Computed values

C10H8CaCuO11 (space group C2/c, #15)
functional: r2SCAN+rVV10
Cu 3d orbital occupancy per atom: 9.2
centre of gravity of the occupied Cu 3d states with respect to the top of the valence band: -1.67 eV
H 1s orbital occupancy per atom: 0.4
centre of gravity of the occupied H 1s states with respect to the top of the valence band: -7.01 eV
C 2p orbital occupancy per atom: 2.4
centre of gravity of the occupied C 2p states with respect to the top of the valence band: -5.43 eV

YSc3Zr2 (space group Cmcm)
functional: DFT-r2SCAN
Y 4d orbital occupancy per atom: 2.3
occupied Y 4d band center relative to the Fermi level: -1.01 eV
Sc 3d orbital occupancy per atom: 1.8
occupied Sc 3d band center relative to the Fermi level: -0.89 eV
Zr 4d orbital occupancy per atom: 3.1
occupied Zr 4d band center relative to the Fermi level: -1.18 eV

NiAg2F6 (space group P4_2/mnm, #136)
functional: r2SCAN+U
Ag 4d orbital occupancy per atom: 9.3
occupied Ag 4d band center relative to the Fermi level: -2.53 eV
Ni 3d orbital occupancy per atom: 8.1
occupied Ni 3d band center relative to the Fermi level: -2.48 eV
F 2p orbital occupancy per atom: 5.7
occupied F 2p band center relative to the Fermi level: -3.67 eV

CrMgN2 (space group P6_3/mmc, #194)
functional: DFT-r2SCAN
Cr 3d orbital occupancy per atom: 4.4
centre of gravity of the occupied Cr 3d states with respect to the top of the valence band: -3.15 eV
N 2p orbital occupancy per atom: 4.4
centre of gravity of the occupied N 2p states with respect to the top of the valence band: -4.18 eV

Pd2CoTe6 (space group P-31m, #162)
functional: r2SCAN+rVV10
Te 5p orbital occupancy per atom: 4.1
occupied Te 5p band center relative to the Fermi level: -3.44 eV

AlCuRbF6 (space group Pnma, #62)
functional: r2SCAN+U
F 2p orbital occupancy per atom: 5.7
centre of gravity of the occupied F 2p states with respect to the top of the valence band: -2.90 eV

GaZn2MgY4 (space group R-3m, #166)
functional: DFT-r2SCAN
Y 4d orbital occupancy per atom: 2.4
occupied Y 4d band center relative to the Fermi level: -1.55 eV
Zn 3d orbital occupancy per atom: 9.9
occupied Zn 3d band center relative to the Fermi level: -7.06 eV
Ga 4s orbital occupancy per atom: 1.2
occupied Ga 4s band center relative to the Fermi level: -6.29 eV

Cr2GaC (space group P63/mmc)
functional: DFT-r2SCAN
Cr 3d orbital occupancy per atom: 5.0
occupied Cr 3d band center relative to the Fermi level: -2.65 eV
Ga 4s orbital occupancy per atom: 1.1
occupied Ga 4s band center relative to the Fermi level: -6.50 eV
Ga 4p orbital occupancy per atom: 2.2
occupied Ga 4p band center relative to the Fermi level: -3.49 eV